Within PBE+U, Gd₃Ag₂P₄ in #58 is found to have a unit cell volume of 393.8 Å³ and a number of atoms in the cell of 18.